DFT results

r²SCAN run on Ru3ZrSi2 [P6/mmm] finished: heat of formation = -0.6 eV per atom